Simulation summary

Crystal  Space group  Method  Interband ε2 averaged over 800–2500 nm
Gd3Ag2Al7  R-3m  r2SCAN  32
Pr3MnBi5  P63/mcm  r2SCAN+rVV10  31
Y3Sc2Zn3  Immm  r2SCAN  25
BaRh3Ge6  Cmcm  r2SCAN  24
Sr9Bi3N2  P-3m1  r2SCAN+rVV10  8.2
Hf3SiC  Cmcm  r2SCAN  20
BaPdSn2  R-3m  r2SCAN  14
Sr2ScPd4Sb3  P-4m2  r2SCAN  23
HfTiRu  Imma  r2SCAN  51
Y3ScMg12  P4/mmm  r2SCAN  32
Sc4SnSe3  I4/mmm  r2SCAN  7.3
Zr5Pb3Se  P63/mcm  r2SCAN  35
MgNb3Ir4  P4/mmm  r2SCAN  22
NbPd2Cu2  C2/m  r2SCAN  34
BaPd2GeSe4  I-42m  r2SCAN+rVV10  13
Pd3Au2In2  R-3m  r2SCAN  24
Sc2TiP3  C2/m  r2SCAN  12
BaNi3P3  Pm-3n  r2SCAN  41
Nb2Ru3Al  Cmmm  r2SCAN  29
Mg3AuGa3Ge2  P-62m  r2SCAN  29
Ba3Ga4Sn4  Immm  r2SCAN  22
Sc3Pd7Si4  C2/m  r2SCAN  42
Pt2ZrIn  Pmmn  r2SCAN  31
CoNi2Pt  Pmm2  r2SCAN  51